First-principles data

crystal & symmetry & case & functional & remark & result & experiment \\
\hline
Al$_{38}$CdSb$_{40}$Ti & P$\bar{4}$2m & - & r2SCAN+rVV10 & - & density 4.28 g/cm^3; formation energy ΔE$_{cp}$ relative to the most competing phases 29 meV/atom; E$_{coh}$ 3.47 eV/atom; N(E$_F$) 0.08 per eV per atom & - \\
Ag$_4$Au$_4$In & I4/mmm & - & DFT-r2SCAN & - & number of 5p electrons per indium atom in filled states 2.4; centroid of the occupied In 5p PDOS (E$_F$ = 0) -4.09 eV & - \\
Ba$_2$O$_{32}$Ta$_{15}$ & R$\bar{3}$ & absolute temperature 600 K & DFT-r2SCAN & metallic, and in good metals electrons carry most of the heat; the lattice part leaves out scattering by electrons, so may be too high & phonon thermal conductivity along the a axis 1.5 W/m-K; lattice thermal conductivity along the b axis 1.5 W/m-K; lattice thermal conductivity along [001] 1.2 W/m-K & - \\
glassy 78.9ZrO$_2$–10.9Al$_2$O$_3$–6.9HfO$_2$–3.4Y$_2$O$_3$ (mol%) & - & - & r2SCAN with HSE06's shift & a learned potential made the glass & theoretical Tauc gap 5.266 eV; RI at 633 nm 2.092 & - \\
MgHfSb & P4/nmm & - & DFT (LDA) & - & E$_{form}$ -0.5 eV/atom & - \\
Ca$_2$O$_6$SbY & R3 & - & r2SCAN with spin–orbit coupling & - & r2SCAN gap with SOC 4.60 eV & - \\
amorphous Sb36Ge8Te56 & - & - & r2SCAN with HSE06's shift & a learned potential made the glass; this method failed a lab check: Tauc gap, between like materials & theoretical Tauc gap 0.544 eV & - \\
CI$_2$N$_2$Sr$_2$ & C2/m & - & r2SCAN+rVV10 & - & V$_{zz}$(Sr) 3.90 ×10²¹ V/m²; quadrupole asymmetry parameter for strontium 0.62; Sr quadrupolar coupling magnitude 28.7 MHz; frequency of the uppermost Sr NQR line 4.63 MHz; V$_{zz}$(C) -4.21 ×10²¹ V/m²; quadrupole asymmetry parameter for carbon 0.06 & - \\
Sc5InN6 & P4/mmm & - & PET-MAD-S 1.6 (machine-learned potential) & - & lowest zone-centre optic mode frequency (negative when imaginary) 108.6 cm^-1 & - \\
HgNi2Se3 & P-3m1 & - & DFT-r2SCAN & - & modulus of rigidity 23 GPa; E-modulus 61 GPa & - \\
Ga$_2$S$_2$Se$_2$Zn & C2 & electron carriers & HSE06 with spin–orbit coupling & - & Seebeck coefficient at 900 K and a carrier concentration of 1e+18 cm⁻³ -445 μV/K; Seebeck coefficient at 900 K and a carrier concentration of 1e+19 cm⁻³ -254 μV/K; Seebeck coefficient at 900 K and a carrier concentration of 1e+20 cm⁻³ -112 μV/K & - \\
MnO$_6$Sr$_2$W & P2$_1$/c & - & r2SCAN+U & - & formation energy relative to the convex hull 0.0 meV/atom; density 6.53 g/cm^3 & MnO6Sr2W (cubic, (NH4)3FeF6 type, Fm-3m): density 6.59 g/cm³ (calculated from lattice constant) \\
rhombohedral V3Tc3MnRu & R3m & - & r2SCAN+rVV10 & - & density 9.30 g/cm^3; formation energy ΔE$_{cp}$ relative to the most competing phases 18 meV/atom; E$_{coh}$ 5.96 eV/atom; N(E$_F$) 0.58 per eV per atom & - \\
CdZnSe2 & Cm & electrons & r2SCAN with spin–orbit coupling & - & Seebeck coefficient at 600 K and a carrier concentration of 1e+18 cm⁻³ -308 μV/K; Seebeck coefficient at 600 K and a carrier concentration of 1e+19 cm⁻³ -135 μV/K; Seebeck coefficient at 600 K and a carrier concentration of 1e+20 cm⁻³ -42 μV/K & - \\
NbP$_2$S$_8$ & P$\bar{4}$n2 & - & DFT-r2SCAN & - & Kurtz–Perry effective second-harmonic generation coefficient d$_{KP}$ 1.47 pm/V; largest second-harmonic generation d coefficient for all-parallel polarisations 2.01 pm/V; Miller δ 0.025 pm/V & - \\
V3AuN & Cmmm & - & DFT-r2SCAN & - & V$_{zz}$(N) -0.25 ×10²¹ V/m²; quadrupole asymmetry parameter for nitrogen 0.45; N quadrupolar coupling magnitude 0.126 MHz; frequency of the uppermost N NQR line 0.108 MHz & - \\
Co$_3$Mn$_2$Ta & Cmmm & - & DFT-r2SCAN & - & net spin moment 1.7 Bohr magnetons per atom & - \\
InSb$_4$Te$_7$ & P$\bar{3}$m1 & - & r2SCAN+rVV10 & - & bandwidth of hyperbolic dispersion 0.00 eV; C*$_{ab}$ 4; L* 86; red–green coordinate a* -1; color coordinate b* -4; minimum plasma energy over polarizations 0.89 eV & - \\
Pm6IrO12 & R-3 & - & DFT-r2SCAN & - & atomic volume 15 Å3/atom & - \\
TaV3Ga2C2 & P3m1 & - & DFT-r2SCAN & - & NN V–C separation 2.01 angstrom; NN Ta–C separation 2.17 angstrom; NN V–Ga separation 2.69 angstrom & - \\
Al$_3$La$_5$Ni$_2$ & Cmcm & neutral vacant La site, Wyckoff site 8g, x = 0.22, y = 0.76, z = 0.25, lanthanum-rich environment & DFT-r2SCAN & - & defect formation enthalpy ΔH$_f$ 1.6 eV & - \\
CaIrO$_6$Rh & P312 & cell parameters taken from BaIrRhO$_6$ & DFT-HSE06 & doubtful & lowest zone-centre optic mode frequency (negative when imaginary) -1562 cm^-1 & - \\
Al$_2$MoRh$_3$ & P4/mmm & - & DFT-r2SCAN & - & NN Rh–Al separation 2.55 angstrom; NN Mo–Rh separation 2.76 angstrom & - \\
Sr2DyRuO6 & P21/c & - & DFT-r2SCAN & - & θ$_{CW}$ without 4f moments -203 K & - \\
Br$_2$PSc$_2$ & P$\bar{3}$m1 & - & r2SCAN+rVV10 & - & ratio of absorption cross-section to particle volume for a small sphere suspended in water at wavelengths of 400 to 700 nm 13 μm²/μm³; ratio of absorption cross-section to particle volume for a small sphere suspended in water at wavelengths of 700 to 1350 nm 17 μm²/μm³ & - \\
ZrTiCu & P4/mmm & - & EAM (force field) & doubtful: it relaxed to a cell whose proportions differ from the given one's by over 8% & lowest zone-centre optic mode frequency (negative when imaginary) 102.5 cm^-1 & - \\
GeHf$_3$P$_2$ & Immm & - & DFT-r2SCAN & - & interband imaginary permittivity ε″ at 0.5 eV 43; interband imaginary permittivity ε″ at 0.75 eV 27; interband imaginary permittivity ε″ at 1 eV 15; interband imaginary permittivity ε″ at 1.25 eV 13; interband imaginary permittivity ε″ at 1.5 eV 11; interband imaginary permittivity ε″ at 2 eV 12 & - \\
Te(10$\bar{1}$0)/ScVO$_4$(100) heterointerface & - & - & r2SCAN+rVV10 with HSE06 band edges & - & E$_v$(film) - E$_v$(substrate) 3.39 eV; E$_c$(film) - E$_c$(substrate) -0.338 eV & - \\
C$_{20}$H$_{16}$Br$_2$ & P$\bar{1}$ & at a pressure of 3 GPa & vdW-DF3-opt1 & doubtful & hole effective mass m$_h$* harmonically averaged over directions 2.574 m₀ & - \\
Cd$_3$Sb$_3$Tl$_2$ & C2/m & - & r2SCAN+rVV10 & - & root-mean-square displacement of antimony atoms along a at 298 K 0.134 angstrom; rms displacement of Sb along the b axis at 298 K 0.134 angstrom; √⟨u_c²⟩ of Sb at 298 K 0.138 angstrom & - \\
Ag$_2$CuIn$_3$La$_3$ & P$\bar{6}$2m & - & DFT-r2SCAN & - & NN Cu–In separation 2.83 angstrom; NN Ag–In separation 3.05 angstrom; NN La–Cu separation 3.17 angstrom & - \\
Na2W6N9 & P-62m & - & DFT-r2SCAN & - & E$_{form}$ -0.6 eV/atom & - \\